DFT results

According to r2SCAN, the holmium yttrium nitride Ho5YN4 (P-3m1) has a highest vibration at Γ, without the longitudinal shift of 534 cm⁻¹ and a lowest optical vibration of -93 cm⁻¹.